{"formula": "rock-salt HfC", "sg": "Fm-3m", "case": "(100) surface", "xc": "RPBE", "DFT (RPBE) adsorption energy for N* [eV]": 0.19}
{"formula": "MnFe2Ni", "sg": "P4/mmm", "case": "(111) surface", "xc": "RPBE", "DFT (RPBE) adsorption energy for N* [eV]": -0.83}